| Formula | Symmetry | Functional | Result |
|---|---|---|---|
| Cu2ZnSiSeS3 | Cm | r2SCAN | Zn rms displacement ⟨u²⟩^(1/2) per Cartesian component at 0 K 4.9 pm; Zn rms displacement ⟨u²⟩^(1/2) per Cartesian component at 300 K 10.7 pm; Se rms displacement ⟨u²⟩^(1/2) per Cartesian component at 0 K 4.1 pm; Se rms displacement ⟨u²⟩^(1/2) per Cartesian component at 300 K 8.9 pm |
| B-type yttrium oxide | - | r2SCAN | O rms displacement ⟨u²⟩^(1/2) per Cartesian component at 0 K 5.7 pm; O rms displacement ⟨u²⟩^(1/2) per Cartesian component at 300 K 8.2 pm; Y rms displacement ⟨u²⟩^(1/2) per Cartesian component at 0 K 3.5 pm; Y rms displacement ⟨u²⟩^(1/2) per Cartesian component at 300 K 6.8 pm |
| Cd4TeSe3 | Pmm2 | r2SCAN | Se rms displacement ⟨u²⟩^(1/2) per Cartesian component at 0 K 4.7 pm; Se rms displacement ⟨u²⟩^(1/2) per Cartesian component at 300 K 13.4 pm; Cd rms displacement ⟨u²⟩^(1/2) per Cartesian component at 0 K 4.9 pm; Cd rms displacement ⟨u²⟩^(1/2) per Cartesian component at 300 K 15.6 pm; Te rms displacement ⟨u²⟩^(1/2) per Cartesian component at 0 K 4.3 pm; Te rms displacement ⟨u²⟩^(1/2) per Cartesian component at 300 K 13.8 pm |